Simulation summary

compound	space group	functional	remark	result
Ca7Ag4Si4	Imm2	r2SCAN meta-GGA	-	conventional cell volume 736.5 Å³; number of atoms in the cell 30
La2HfZn3In6	C2/m	PET-MAD-S 1.6 (machine-learned potential)	-	cell volume 560.0 Å³; number of formula units Z 2
LaRu2P2	I4/mmm	DFT (PBEsol)	-	unit cell volume 170.6 Å³; number of atoms in the cell 10
Gd2GaAlO6	R3	MACE-MPA-0 (machine-learned potential)	-	unit-cell volume (hexagonal axes) 364.6 Å³; number of formula units Z 3
pentavanadium trisilicide (V5Si3)	P6_3/mcm	DFT (PBE)	doubtful	unit cell volume (16 atoms) 213.3 Å³
TiVCN	P4/mmm	LAK	-	conventional cell volume (Z = 1) 38.06 Å³
Zr7O13(TeO3)	P1	r2SCAN meta-GGA	-	unit-cell volume 279.1 Å³; number of atoms in the cell 24; volume per atom 11.63 Å³
Co4Pt	P-3m1	r2SCAN meta-GGA	-	unit cell volume 59.45 Å³; number of formula units Z 1; volume per atom 11.89 Å³
LiZrIrSn	F-43m	TM	-	conventional cell volume (16 atoms) 264.9 Å³
In3GaSe3S	Cm	HSE06+D3(BJ)	-	volume of the unit cell 420.4 Å³; number of atoms in the cell 16
Sr4MgZnSb4	Cm	PET-OMAD-S (machine-learned potential)	-	unit cell volume (20 atoms) 642.1 Å³
Li2MoO3(TeO3)	P2_1/c	HSE06+D3	-	unit cell volume 464.8 Å³; number of atoms in the cell 40
Co6Ni4Pd3Cu11	P4mm	r2SCAN meta-GGA	-	unit-cell volume (24 atoms) 277.7 Å³
LaAgTe2	P2/m	r²SCAN+rVV10	-	unit cell volume (8 atoms) 267.3 Å³
Pt2Cu2Ga	R-3m	HSE06 hybrid DFT	-	volume of the conventional unit cell (hexagonal axes, 15 atoms) 210.4 Å³; volume per atom 14.03 Å³
IrRuGeSi	Pmn2_1	DFT (PBE)	-	cell volume V (8 atoms) 116.7 Å³
SrCuAs	P-6m2	DFT (PBEsol)	-	conventional cell volume (3 atoms) 65.38 Å³; volume per atom 21.79 Å³
D022 niobium trialuminide	I4/mmm	LAK	-	volume of the conventional unit cell 128.6 Å³; number of formula units Z 2
C3H18N9O8Ta	Pc	r²SCAN+rVV10	-	unit cell volume 745.7 Å³; number of atoms in the cell 78
CeIn3	Pm-3m	B3LYP	-	cell volume V 111.9 Å³; number of atoms in the cell 4
Fe5Pd	P2/m	EAM (force field)	-	unit cell volume 72.67 Å³; number of atoms in the cell 6
C5H4Br2OS2	C2/c	r²SCAN+D3(BJ)	-	unit-cell volume 831.5 Å³; number of formula units Z 4
LiSr2NSe	P4/mmm	r2SCAN meta-GGA	-	cell volume (Z = 1) 108.8 Å³
LaZrGe	I4/mmm	r2SCAN meta-GGA	-	volume of the unit cell (Z = 4) 312.1 Å³
In2ScAlN4	Cm	PET-OMat-S (machine-learned potential)	-	conventional cell volume 227.8 Å³; number of formula units Z 2; volume per atom 14.23 Å³
HfTiPtSe6	P3m1	PBE+D3(BJ)	-	unit cell volume (9 atoms) 196.6 Å³; volume per atom 21.84 Å³
Li2CuCo2O6	C2/m	r²SCAN+U	-	unit cell volume 196.0 Å³; number of atoms in the cell 22; volume per atom 8.910 Å³
TeS	P63/mmc	r2SCAN meta-GGA	-	unit cell volume 93.01 Å³; number of formula units Z 2
IrPtNi2Si4	Pm	DFT (PBEsol)	-	unit-cell volume (Z = 1) 105.4 Å³
CaMg15Cd8Te8Se16	P1	HSEsol	-	unit cell volume 1387 Å³; number of formula units Z 1
Ti2Co2Pd	P4/mbm	r²SCAN+rVV10	-	unit cell volume (Z = 2) 131.5 Å³; volume per atom 13.15 Å³
BaFeNiP2O8	R3	CHGNet 0.3.0 (machine-learned potential)	-	volume of the conventional unit cell (hexagonal axes) 498.3 Å³; number of atoms in the cell 39; volume per atom 12.78 Å³